Calculated properties

r²SCAN gives Cu₅Zn₈ with tin occupying 8 out of 16 zinc sites (remark: it fails the test of stability) a volume change on forming from the elements of 0.678 %, a heat of formation of 0.0361 eV/atom and an energy above competing phases of 0.11 eV/atom.